Crystal, Space group, Case, Functional, Remark, Result
ilmenite-type ZnGeO3, R-3, "Co substituting for Zn, 25% Co", PBEsol, -, net spin magnetic moment per cell 3 μB; largest local spin magnetic moment μ_spin 2.501 μB
L12 FePd3, Pm-3m, "Pb substituting for Pd, 1 in 24", r2SCAN, doubtful, net spin magnetic moment per cell 35.19 μB
Al2 Ga1 In1 P4, "P2221, No. 17", "Si_{P} (next to 4 Al), 1/16 substitution", DD-r2SCANH, doubtful, net spin magnetic moment per cell 1 μB
Al1 Ga1 S4 Zn1, "I-4, No. 82", "Cu_{Zn}, 1/5 substitution", PBEsol, -, net spin magnetic moment per cell 0.947 μB; largest local spin magnetic moment μ_spin 0.291 μB
As1 Br1 Cd3 Cl2, "Pm, No. 6", "Cl_{i}⁰, supercell of 28 atoms", PBEsol, doubtful, net spin magnetic moment per cell 0.333 μB; largest local spin magnetic moment μ_spin 0.065 μB
Ca3 Hf4 O12 Sr1, "Pm, No. 6", "P_{O} (site 4 of 8), 1/24 substitution", r2SCAN, -, net spin magnetic moment per cell 1 μB; largest local spin magnetic moment μ_spin 0.483 μB
rock-salt tin telluride, -, "Zr_{Sn}, 1/16 substitution", r2SCAN+rVV10, "doubtful: the moment doesn't fit the electron count, so bands are partly filled on this k-mesh", net spin magnetic moment per cell 1.303 μB; largest local spin magnetic moment μ_spin 0.755 μB
tetragonal YOCl, P4/nmm, "neutral Li interstitial, 24-atom cell", LDA, doubtful, net spin magnetic moment per cell 0.250 μB; largest local spin magnetic moment μ_spin 0.021 μB